We ran DFT (r2SCAN) on La$_{3}$RhPt$_{8}$ [R$\bar{3}$m] and found that its energy above hull is 11 meV/atom, its cohesive energy is 6.20 eV/atom, its states at Fermi level is 0.74 per eV per atom, its unenhanced Sommerfeld coefficient is 20.9 mJ/(mol K²), its density is 15.03 g/cm³ and its formation energy with spin-orbit coupling is -0.953 eV/atom.